According to r2SCAN+rVV10, the trigonal GeSbTe(0001) surface (P-3m1) has a surface ionization potential of 4.5 eV.
According to hybrid DFT (HSE06), the (11-1) facet of monoclinic AgTiO(AsO4) (C2/c) (top layer O, then Ti, from the bulk band edges) has a surface ionization potential of 7.1 eV.
According to DFT (r2SCAN), the (001) surface of Sr3CaCu4O8 (Pmmm) (ending in SrO over CuO and CaO, from the bulk band edges) has a surface ionization potential of 2.6 eV.
At the DFT (r2SCAN) level, the (110) surface of Dy2ZrS5 (Pnma) (ending in S over 2 S, from the bulk band edges) (remark: 4f levels left out) shows a surface ionization potential of 5.8 eV.
According to r2SCAN+rVV10, the cubic Ba2PdTiO6(211) surface (Fm-3m) has a surface ionization potential of 5.5 eV.
At the hybrid DFT (HSE06) level, the orthorhombic TlHgAsS3(001) surface (Cmce) (top layer Tl, then AsS2, from the bulk band edges) shows a surface ionization potential of 5.0 eV.
According to hybrid DFT (HSE06), the triclinic Cu2C3N3H5I2(-111) surface (P-1) (top layer H, then N, from the bulk band edges) has a surface ionization potential of 6.0 eV.
At the r2SCAN+U+rVV10 level, the monoclinic NiRe2O8(110) surface (C2/m) (top layer half a layer of O, then half a layer of O and Re, from the bulk band edges) shows a surface ionization potential of 9.1 eV.